DFT results

HSE12s gives La4PtIn3 [Pmm2] a unit cell volume of 248.8 Å³ and a number of atoms in the cell of 8.

PET-OMAD-S (machine-learned potential) gives PdAu2In4 [P-1, No. 2] a volume of the unit cell (Z = 1) of 148.1 Å³.